## Ag6Au2Te3Se (R3)
mBEEF results
remark: doubtful: it includes the strain energy of another functional's geometry
ΔH_mix relative to Ag₃AuSe₂ (R32) and Ag₃AuTe₂ (R32): -2.539 meV atom⁻¹